First-principles data

Formula	Space group	System	Theory	Result
sulvanite Cu3NbTe4	-	-	Boltzmann equation in r2SCAN+rVV10	share of the lattice thermal conductivity that is tunnelling between modes at 300 K by the Boltzmann equation in r2SCAN 1.11 %; ratio of the best direction's lattice thermal conductivity to the worst's at 300 K by the Boltzmann equation in r2SCAN 1.00; lattice thermal conductivity in its worst direction at 300 K by the Boltzmann equation in r2SCAN 5.68 W/(m K); mean width of the phonons, as a share of their frequency, at 300 K by the Boltzmann equation in r2SCAN 1.01 %; mean lattice thermal conductivity at 300 K by the Boltzmann equation in r2SCAN 5.68 W/(m K)
Lu (lutetium)	P63/mmc	+1.5% uniaxial strain along [11-20], other dimensions held	vdW-DF2	lowest optical phonon at the zone centre (negative if imaginary) 67.85 cm⁻¹